Calculated properties

| Crystal | Space group | Theory | Cell volume V [Å³] | Number of formula units Z |
|---|---|---|---|---|
| monoclinic Sc$_{2}$ZrAs$_{2}$Se$_{2}$ | #11 | r2SCAN+rVV10 | 317.7 | 2 |